First-principles data

PET-OMat-S (machine-learned potential) run on Al5 As3 Se3 (Pmm2) finished: cell volume V (Z = 1) = 272.8 Å³
DFT-PBEsol run on Na2 S4 Si1 Sr1 (I-42m) finished: cell volume V = 368.4 Å³, number of atoms in the cell = 16
DFT-r2SCAN run on Ge1 Hf1 Mo1 (Pnma) finished: cell volume V = 204.8 Å³, number of atoms in the cell = 12
DFT-HSE06 run on Al1 In1 Mg1 Te4 (I-4) finished: cell volume V = 486.0 Å³, number of formula units Z = 2
DFT-PBEsol run on Co2 In1 Lu1 (Pmma) finished: cell volume V (Z = 2) = 132.9 Å³, volume per atom = 16.61 Å³
DFT-PBE run on Cu1 In2 Sn1 (P2_1/m) finished: cell volume V (Z = 2) = 188.8 Å³
rVV10 run on Se4 Ta1 W1 (P-6m2) finished: cell volume V = 132.6 Å³, number of formula units Z = 1
r2SCAN+rVV10 run on O9 Ti2 V4 (P-3c1) finished: cell volume V = 301.8 Å³, number of atoms in the cell = 30
r2SCAN+rVV10 run on B17H17S2 (P-1) finished: cell volume V = 682.6 Å³, number of formula units Z = 2
HSE03 run on Sn1 Sr1 Zn1 (P-6m2) finished: cell volume V (Z = 1) = 87.28 Å³
DFT-HSE06 run on In3AlSb4 (P3m1) finished: cell volume V = 268.5 Å³, number of formula units Z = 1, volume per atom = 33.57 Å³
DFT-PBE run on Fe2 Gd1 Sb2 (I4/mmm) finished: cell volume V (10 atoms) = 211.3 Å³, volume per atom = 21.13 Å³
DFT-PBEsol run on AgAl (Cmcm) finished: cell volume V = 132.6 Å³, number of atoms in the cell = 8, volume per atom = 16.57 Å³
PET-OMAD-S (machine-learned potential) run on θ-TaN (P-6m2) finished: cell volume V (2 atoms) = 21.27 Å³
DFT-PBE run on Al2 La1 O6 Ti1 (I-42m) finished: cell volume V (20 atoms) = 205.5 Å³, volume per atom = 10.28 Å³
DFT-HSE06 run on M-Nb2O5 finished: cell volume V (112 atoms) = 1574 Å³
DFT-r2SCAN run on Hf7ZrO16 (P1) finished: cell volume V = 267.8 Å³, number of formula units Z = 1
r2SCAN+U+rVV10 run on Bi2 O4 V1 (C2/c) finished: cell volume V = 947.0 Å³, number of atoms in the cell = 56, volume per atom = 16.91 Å³
DFT-r2SCAN run on Cs2 O8 P2 Zr1 (P-3m1) finished: cell volume V = 243.8 Å³, number of atoms in the cell = 13
HISS run on inverse Heusler Fe2CoSi (remark: doubtful) finished: cell volume V (16 atoms) = 187.7 Å³
PBE0 run on Ba2 In1 Te5 Y1 (Cmc2_1) finished: cell volume V = 1329 Å³, number of formula units Z = 4
rev-vdW-DF2 run on tolbachite (CuCl2) (C2/m) finished: cell volume V = 130.6 Å³, number of formula units Z = 2
SevenNet-l3i5 (machine-learned potential) run on Al1 As3 Ga2 In2 P2 (Cm) finished: cell volume V = 492.2 Å³, number of formula units Z = 2
r2SCAN+rVV10 run on As1 Sc1 Sr1 (I4/mmm) finished: cell volume V = 311.3 Å³, number of atoms in the cell = 12